First-principles data

SevenNet-l3i5 (machine-learned potential) predicts that BiRhF6 (space group R-3, no. 148) has a conventional cell volume (hexagonal axes) of 382.7 Å³ and a number of atoms in the cell of 24.
PBE gives SrV2O4 (space group C2/m, no. 12) a conventional cell volume (Z = 2) of 178.4 Å³.
PBEsol predicts that AlB2 (space group P6/mmm, no. 191) has a conventional cell volume of 25.40 Å³ and a number of atoms in the cell of 3.
LDA predicts that V3Cu4 (space group P6/mmm) has a conventional cell volume of 83.79 Å³ and a number of formula units Z of 1.
r2SCAN+rVV10 predicts that Tl3PaSe4 (space group I-43m, no. 217) has a conventional cell volume of 489.6 Å³ and a number of atoms in the cell of 16.
PBE+U predicts that RbMnOF3 (space group Pbam) has a conventional cell volume of 388.6 Å³ and a number of atoms in the cell of 24.
r2SCAN+U predicts that RbNpTaO6 (space group Imma, no. 74) has a conventional cell volume of 614.2 Å³, a number of atoms in the cell of 36 and a volume per atom of 17.06 Å³.
PET-OMat-S (machine-learned potential) gives La3InSn3 (space group C2/m, no. 12) a conventional cell volume of 865.5 Å³ and a number of formula units Z of 4.
PET-OMat-S (machine-learned potential) gives SrLaCo2N2 (space group P-4m2, no. 115) a conventional cell volume (6 atoms) of 98.82 Å³.
MACE-MPA-0 (machine-learned potential) gives ordered Cr3Ga0.5Al0.5 (space group Pm-3, no. 200) a conventional cell volume of 98.19 Å³ and a number of atoms in the cell of 8.
PBE predicts that LaGaSe3 (space group R3c, no. 161) has a conventional cell volume (hexagonal axes) of 975.4 Å³, a number of atoms in the cell of 30 and a volume per atom of 32.51 Å³.
r²SCAN gives CsVSe2 (space group C2/c, no. 15) a conventional cell volume of 559.9 Å³, a number of formula units Z of 4 and a volume per atom of 34.99 Å³.
PBEsol predicts that Ni3Cu3Sn2 (space group R3m, no. 160) has a conventional cell volume (hexagonal axes, Z = 3) of 314.1 Å³ and a volume per atom of 13.09 Å³.
PBE predicts that YNbO4 (space group P21/c, no. 14) has a conventional cell volume of 160.1 Å³ and a number of formula units Z of 2.
PET-OMAD-S (machine-learned potential) gives MgTiCl6 (space group P3) a conventional cell volume of 558.4 Å³, a number of atoms in the cell of 24 and a volume per atom of 23.27 Å³.
r2SCAN+U predicts that Li2TiO3 (space group Cmc21, no. 36) has a conventional cell volume of 265.2 Å³ and a number of atoms in the cell of 24.